{"formula": "Hf4CuGa", "sg": "P4/mcc", "xc": "HSE06", "DOS within ~0.4 eV of EF [states/eV per atom]": 0.842}
{"formula": "Ni7GeC32O32", "sg": "R3", "xc": "r2SCAN+rVV10", "average volume per atom [Å³ per atom]": 16.4}
{"formula": "Ca2Ni3ZnGe4", "sg": "P-4m2", "xc": "r2SCAN", "dNN(Ni–Ge) [Å]": 2.36, "dNN(Zn–Ge) [Å]": 2.48, "dNN(Ca–Ge) [Å]": 3.10}
{"formula": "Re/InAs(001) Schottky contact", "xc": "r2SCAN with HSE06 band edges", "remark": "this method failed a lab check: a barrier's change between two contacts on one III–V crystal; this method failed a lab check: a barrier's change between two nitrides or other such compounds on Si or Ge", "barrier height ΦBn [eV]": -0.32, "barrier height ΦBp [eV]": 0.57}
{"formula": "Ta4Mo3Rh", "sg": "Pmmm", "xc": "r2SCAN", "density of electronic states at εF [per eV per atom]": 0.59}
{"formula": "zinc-blende GaAs", "sg": "F-43m", "case": "vacancy-Zn pair (V(As)–Zn(Ga))", "xc": "HSE06", "remark": "the host may rearrange around Zn_Ga–v_As(-2); shallow levels aren't counted", "lowest stable charge state q_min [e]": -2}
{"formula": "RbAlTe2", "sg": "C2/c", "case": "on the lattice of CsAlTe2", "xc": "PBEsol", "remark": "without LO-TO splitting", "highest optical phonon frequency at Γ [cm⁻¹]": 350}
{"formula": "MnBr2", "sg": "R-3m", "experimental value": "MnBr2 (P-3m1): bulk modulus 18.7 GPa", "xc": "r2SCAN+U+rVV10", "bulk modulus B0 [GPa]": 22}
{"formula": "Ti3Co2Pd", "sg": "P4/mmm", "xc": "r2SCAN", "real dielectric function ε1(633 nm)": 4.9, "imaginary permittivity ε″ at 633 nm": 16}
{"formula": "C24H14F12N4O8Rh2", "sg": "P-1", "xc": "HSE06", "calculated bandgap energy [eV]": 1.46}
{"formula": "stannite Cu2CdSnSe4", "sg": "I-42m", "xc": "r2SCAN", "lowest ω_opt(Γ) (< 0 if imaginary) [cm⁻¹]": 47.89}
{"formula": "La2YAu2Zn2Si4", "sg": "Immm", "xc": "r2SCAN", "principal EFG component Vzz at the La site [×10²¹ V/m²]": -2.38, "asymmetry parameter of the electric field gradient at La": 0.60, "magnitude of the La quadrupole coupling constant [MHz]": 11.9, "highest-frequency La NQR line [MHz]": 2.45, "principal EFG component Vzz at the Y site [×10²¹ V/m²]": -4.29, "asymmetry parameter of the electric field gradient at Y": 0.03}
{"formula": "PtPd2Te3Se3", "case": "2D form", "xc": "HSE12", "remark": "doubtful", "ionization energy [eV]": 5.10}
{"formula": "Ag2Ni2O5", "sg": "Fmmm", "xc": "r2SCAN+U", "Ag 4d partial density of states at the Fermi level per eV per Ag atom": 0.34, "Ni 3d partial density of states at the Fermi level per eV per Ni atom": 0.15, "O 2p partial density of states at the Fermi level per eV per O atom": 0.39}
{"formula": "AlTi2VO6", "sg": "P1", "xc": "r2SCAN+U", "average volume per atom [Å³ per atom]": 10.0}
{"formula": "a-HfO2–SrO (75 mol% HfO2, 25 mol% SrO)", "xc": "r2SCAN+rVV10", "remark": "a learned potential made the glass", "κ_min (Cahill-Pohl, 300 K) [W/m·K]": 0.82, "high-temperature limit of the Cahill-Pohl minimum thermal conductivity [W/m·K]": 0.90, "longitudinal sound speed cL [km/s]": 4.47, "transverse elastic wave velocity [km/s]": 2.37}
{"formula": "PbHfS3", "sg": "R3c", "experimental value": "PbHfS3 (orthorhombic, Pnma): density 6.84 g/cm³ (X-ray density)", "xc": "r2SCAN+rVV10", "density [g/cm^3]": 6.78, "energy above the convex hull of competing phases [meV atom⁻¹]": 69, "E_coh per atom [eV atom⁻¹]": 5.10}
{"formula": "TaMnAl2", "sg": "P4mm", "xc": "r2SCAN", "ε2^inter(0.5 eV)": 16, "ε2^inter(0.75 eV)": 16, "ε2^inter(1 eV)": 6.5, "ε2^inter(1.25 eV)": 7.5, "ε2^inter(1.5 eV)": 22, "ε2^inter(2 eV)": 23}
{"formula": "Sc3Mg2Ir", "sg": "Cmmm", "xc": "r2SCAN", "dNN(Sc–Ir) [Å]": 2.78, "dNN(Sc–Mg) [Å]": 2.88}
{"formula": "PbMgSnSe3", "sg": "C2", "xc": "r2SCANh", "strong-absorption onset (α = 10 μm⁻¹) [eV]": 1.996, "reflectance (589 nm) [%]": 41.54, "589 nm refractive index": 4.527, "extinction coefficient k at 589 nm": 0.656, "193 nm refractive index": 1.324, "extinction coefficient k at 193 nm": 1.702}
{"formula": "L12 VIr3(111)/trigonal PtS2(0001) junction", "xc": "r2SCAN+rVV10", "remark": "this method failed a lab check: work of separation", "ideal work of separation (W_sep) [J/m²]": 1.93}
{"formula": "I4/mmm Rb2HgO2(101) on P63/mmc Li3P(0001)", "xc": "r2SCAN+rVV10", "ideal work of separation (W_sep) [J/m²]": 0.589, "minimum distance across the interface d_min [Å]": 1.87, "dipole-induced potential shift at the interface [eV]": -1.73}
{"formula": "HfNb2C3", "sg": "P-3m1", "xc": "LAK", "DOS within ~0.2 eV of EF [states/eV per atom]": 0.269}
{"formula": "Ti7S12", "sg": "P-1", "xc": "r2SCAN", "elastic stiffness constant C44 [GPa]": 35.3, "elastic stiffness constant C55 [GPa]": 32.1, "elastic stiffness constant C66 [GPa]": 60.9, "elastic stiffness constant C14 [GPa]": -1.2, "elastic stiffness constant C15 [GPa]": -0.5, "elastic stiffness constant C16 [GPa]": 0.5}